Computed values

With PBEsol, we obtain for RbN2 (I4/mmm) a ρλ along the c-axis of 10.78 10⁻¹⁶ Ω m².
Calculations on AlB2-type TiB2 (P6/mmm) (-4.5% biaxial strain in (0001), no Poisson relaxation) with RPBE yield a ρλ along the c-axis of 23.19 10⁻¹⁶ Ω m², an E_strained − E_unstrained of 85.46 meV/atom and an average of the two in-plane principal stresses (tension taken as positive) of -38.27 GPa.
Calculations on hexagonal WC (pressure: 2.5 GPa) with r2SCAN yield a ρλ along the c-axis of 31.56 10⁻¹⁶ Ω m².
With PBEsol, we obtain for rutile-type RuO2 (+0.5% [001] uniaxial strain) a ρλ along the c-axis of 11.11 10⁻¹⁶ Ω m², an E_strained − E_unstrained of 0.301 meV/atom and a uniaxial normal stress (compression negative) of 2.099 GPa.
Calculations on the Ag-In compound AgIn3 (P-6m2) with r2SCAN yield a ρλ along the c-axis of 9.105 10⁻¹⁶ Ω m².
Calculations on alpha-Ca (+2% biaxial strain in (111), no Poisson relaxation) with PBE yield a ρλ along the c-axis of 13.41 10⁻¹⁶ Ω m², an E_strained − E_unstrained of 5.051 meV/atom and an average of the two in-plane principal stresses (tension taken as positive) of 1.020 GPa.
With PBEsol, we obtain for rutile IrO2 (pressure: 1.5 GPa) a ρλ along the c-axis of 15.45 10⁻¹⁶ Ω m².
Calculations on Ru2GeSi (P4/mmm) with PBEsol yield a ρλ along the c-axis of 17.89 10⁻¹⁶ Ω m² and an average v_F of 8.951 10⁵ m/s.
Calculations on the Pt-Cu-Al compound PtCuAl4 (I422) with PBEsol yield a ρλ along the c-axis of 10.30 10⁻¹⁶ Ω m².
Calculations on CuAl2-type AgIn2 with PBEsol yield a ρλ along the c-axis of 9.573 10⁻¹⁶ Ω m².
With RPBE, we obtain for B2 MgPd (+2% biaxial strain in (001), no Poisson relaxation) a ρλ along the c-axis of 8.782 10⁻¹⁶ Ω m² and an average of the two in-plane principal stresses (tension taken as positive) of 2.917 GPa.
Calculations on CuAl2-type CuIn2 (I4/mcm) with PBEsol yield a ρλ along the c-axis of 7.464 10⁻¹⁶ Ω m².
With PBEsol, we obtain for cadmium copper phosphide (CdCuP) (P63/mmc) a ρλ along the c-axis of 17.21 10⁻¹⁶ Ω m².
Calculations on tantalum titanium carbide (Ta3TiC2) (P3m1) with PBEsol yield a ρλ along the c-axis of 13.31 10⁻¹⁶ Ω m².
Calculations on lanthanum aluminum germanide (LaAl2Ge2) (P-3m1) (+2% [0001] uniaxial strain) with r2SCAN yield a ρλ along the c-axis of 63.95 10⁻¹⁶ Ω m², an E_strained − E_unstrained of 2.536 meV/atom and a uniaxial normal stress (compression negative) of 1.694 GPa.
With r2SCAN, we obtain for tantalum niobium molybdenum carbide (TaNbMoC2) (R3m) (at the lattice parameters of ZrNbMoC2) a ρλ along the c-axis of 7.594 10⁻¹⁶ Ω m².